First-principles data

crystal	symmetry	case	theory	remark	result
BiIn2Y5	No. 140	-	r2SCAN	-	local magnetic moment on Bi -0.05 μ_B
YNb2Ga4	I4/mmm	(110) surface	the study of adsorption in HSE06 (starting from r2SCAN's structures)	-	HSE06-calculated nitrogen adsorption energy ΔE_N -1.46 eV
PtSc2P	No. 38	-	r2SCAN	-	DOS at E_F with SOC 0.35 per eV per atom; cohesive energy per atom with spin-orbit coupling (SOC) 5.55 eV atom⁻¹
alpha-ZrI2	No. 11	conduction electrons	r2SCAN+SOC	The undoped crystal's own electrons and holes change the coefficient by 10 μV/K or more up to 10¹⁸ per cm³ at 300 K, up to 10²⁰ at 600 K and up to 10²⁰ at 900 K, and the second set's often at heavier doping and lower temperature too. Those values hang on the gap, and on giving electrons and holes the same relaxation time. r2SCAN usually makes a gap too narrow	S at carrier concentration 1e+18 cm⁻³ and T = 600 K -47 μV/K; S at carrier concentration 1e+19 cm⁻³ and T = 600 K -145 μV/K; S at carrier concentration 1e+20 cm⁻³ and T = 600 K -296 μV/K; S at carrier concentration 1e+21 cm⁻³ and T = 600 K -129 μV/K